Calculated properties

Ag5Pd4 (I4/mmm) by r2SCAN meta-GGA → bulk elastic modulus 136 GPa
Ni6Ge2Si (P-62m) by r2SCAN meta-GGA → bulk elastic modulus 186 GPa
SbSnY2 (Cmcm) by r2SCAN+rVV10 → bulk elastic modulus 67 GPa
ordered Na0.25Li0.75MgSb (P-43m) by r2SCAN+rVV10 → bulk elastic modulus 40 GPa
BEu3O9W (P63) by r2SCAN meta-GGA → bulk elastic modulus 89 GPa
Al15Mg8O32Os (R-3m) by r2SCAN meta-GGA → bulk elastic modulus 199 GPa
AlAuZn (Fddd) by r2SCAN meta-GGA → bulk elastic modulus 105 GPa
Co5Si (Pmmn) by r2SCAN meta-GGA → bulk elastic modulus 192 GPa